| Crystal | Symmetry | System | measured | Method | Magnetization M [μB/atom] |
|---|---|---|---|---|---|
| strontium palladium fluoride (SrPd4F12) | Im-3 | - | - | r2SCAN | 0.0 |
| scandium vanadium molybdenum carbide (Sc2VMoC4) | P63/mmc | - | - | PBEsol | 0.0 |
| niobium iron boride (Nb7Fe3B8) | P6/mmm | - | - | r2SCAN | 0.1 |
| strontium niobium oxide (Sr3Nb2O7) | P42/mnm | - | - | r2SCAN | 0.0 |
| Fe48ZnSn15 | Fmm2 | - | - | r2SCAN | 2.0 |
| CrIr5 intermetallic | Cmmm | - | - | r2SCAN | 0.2 |
| La5Ru2Bi intermetallic | I4/mcm | - | - | r2SCAN | 0.0 |
| chalcopyrite ZnGeSb2 | - | - | - | HSE06+D3 | 0.0 |
| perovskite InCrO3 | - | - | - | r²SCAN+U | 0.0 |
| potassium yttrium iron chloride (KYFeCl6) | C2 | - | - | r²SCAN+U+rVV10 | 0.4 |
| rubidium plutonium telluride (RbPuTe4) | P4/nbm | - | - | r²SCAN+rVV10 | 0.0 |
| Sc8C3N | R-3m | - | - | r2SCAN | 0.0 |
| MnNi2 intermetallic | C2/m | - | - | r2SCAN | 1.6 |
| Co9Si4B2 | I-42m | - | - | r2SCAN | 0.4 |
| Ba6Ga2NF | Fm-3m | - | - | r²SCAN+rVV10 | 0.2 |
| LiMn2Pd3 intermetallic | Pmma | - | - | r2SCAN | 0.0 |
| MnRh2Ga | Fm-3m | spins parallel | - | r²SCAN-L | 1.1 |
| Mo3Rh2Co intermetallic | P-6m2 | - | - | mBEEF | 0.2 |
| GaSiTe | R-3m | - | - | rev-vdW-DF2 | 0.0 |
| potassium gadolinium magnesium sulfide (KGdMgS3) | P21/m | - | - | r²SCAN+rVV10 | 0.0 |
| rhodium beryllium boride (RhBe2B) | Pnma | - | - | r2SCAN | 0.0 |
| CrFeIr2 intermetallic | Pmmm | - | - | r2SCAN | 0.0 |
| calcium palladium platinum phosphide (Ca4Pd5PtP6) | Immm | - | - | r2SCAN | 0.0 |
| Fe3Ni4Pd intermetallic | Pmma | - | - | r2SCAN | 1.5 |
| palladium telluride (Pd3Te2) | R32 | - | - | r2SCAN | 0.0 |
| potassium thallium copper chloride (KTl2CuCl5) | Ibam | - | - | r²SCAN+rVV10 | 0.0 |
| RhAu intermetallic | I41/amd | cell parameters taken from RhPt | - | HSE06 | 0.6 |
| nickel vanadium oxide (NiVO4) | C2/m | -1.5% strain applied along the [010] axis | - | r2SCAN | 0.2 |
| NbCo3 intermetallic | P63mc | - | NbCo3 (C15, Fd-3m): saturation moment per atom 0.128 μB | r2SCAN | 1.2 |
| Ca2La intermetallic | C2/m | - | - | r2SCAN | 0.0 |
| Cs2SeS | P21/c | - | - | r²SCAN+rVV10 | 0.0 |
| iron platinum antimonide (FePtSb4) | P2/m | - | - | r2SCAN | 0.0 |